{"formula": "LiBeBO3", "sg": "P-1", "xc": "r2SCAN meta-GGA", "average electron effective mass [m₀]": 0.64}
{"formula": "Cd3(BO3)2", "sg": "P-1", "xc": "r2SCAN meta-GGA", "average electron effective mass [m₀]": 0.40}
{"formula": "PtSeS", "sg": "R-3m", "xc": "r2SCAN+rVV10", "average electron effective mass [m₀]": 0.48}
{"formula": "Mn2TiS6", "sg": "P-3m1", "xc": "r2SCAN+rVV10", "average electron effective mass [m₀]": 0.76}
{"formula": "C3H9Li2NO7S", "sg": "P-1", "xc": "r2SCAN+rVV10", "average electron effective mass [m₀]": 13.00}
{"formula": "TeSeO4", "sg": "P-1", "xc": "PBEsol+D3(BJ)", "average electron effective mass [m₀]": 0.69}
{"formula": "ZnHfN2", "sg": "R-3m", "xc": "r2SCAN meta-GGA", "average electron effective mass [m₀]": 0.60}
{"formula": "CsAg2Br2Cl", "sg": "Cmcm", "xc": "r2SCAN+rVV10", "average electron effective mass [m₀]": 0.39}
{"formula": "La2MnTiS6", "sg": "P2_1/c", "xc": "r2SCAN meta-GGA", "average electron effective mass [m₀]": 4.00}
{"formula": "Li2Sn2S3", "sg": "C2/m", "xc": "r2SCAN meta-GGA", "average electron effective mass [m₀]": 0.32}
{"formula": "NdDy3S6", "sg": "P2_1/m", "xc": "r2SCAN meta-GGA", "average electron effective mass [m₀]": 0.73}
{"formula": "scheelite-type YVO4", "sg": "I41/a", "case": "+2.4% biaxial strain in the (100) plane", "xc": "r2SCAN meta-GGA", "remark": "doubtful", "average electron effective mass [m₀]": 3.05}
{"formula": "C7H7NO2", "sg": "P2_1", "xc": "r2SCAN+rVV10", "average electron effective mass [m₀]": 3.00}
{"formula": "LiTl(SeO4)2", "sg": "C2/m", "xc": "r2SCAN meta-GGA", "average electron effective mass [m₀]": 0.56}
{"formula": "α-dysprosium pyrosilicate", "xc": "r2SCAN meta-GGA", "average electron effective mass [m₀]": 0.57}
{"formula": "BeHg3S4", "sg": "P-43m", "xc": "HISS+SOC", "average electron effective mass [m₀]": 0.17}